Computed values

Calculations on Cs2CaO2 [Ibam] with r²SCAN+U ΔSCF, scaled to measurement yield an estimated lowest 4f→5d absorption energy of Ce³⁺ of 1.97 eV.

With r²SCAN+U ΔSCF, scaled to measurement, we obtain for Ca4H5(NH)(NH2) [C2/m] (site: Ca1) an estimated lowest 4f→5d absorption energy of Ce³⁺ of 1.78 eV.